DFT results

When tetragonal CrF6Nb (space group P4/mmm, #123) is calculated with GGA-PBEsol, the magnetic moment is 4.00 μB per formula unit. When V5Fe6Ga (space group Immm) is calculated with r²SCAN, the magnetic moment is 6.17 μB per formula unit. When monoclinic CsSiTe3Zn (space group C2/m, #12) is calculated with r2SCAN+rVV10, the magnetic moment is 0.00 μB per formula unit. We ran r²SCAN on cubic CaCs2H6Os (space group Fm-3m, #225) and found that its magnetic moment is 0.00 μB per formula unit. When tetragonal Cl2OW (space group I41/amd, #141) is calculated with r²SCAN, the magnetic moment is 0.00 μB per formula unit. We ran GGA-PBEsol on cubic Ru3Sc4Sn (space group Im-3m, #229) and found that its magnetic moment is 0.00 μB per formula unit. When hexagonal HgPbSr (space group P63/mmc, #194) is calculated with r²SCAN, the magnetic moment is 0.00 μB per formula unit. When trigonal CrMnSTe (space group P3m1, #156) is calculated with LAK (remark: another spin order may be lower), the magnetic moment is 0.96 μB per formula unit.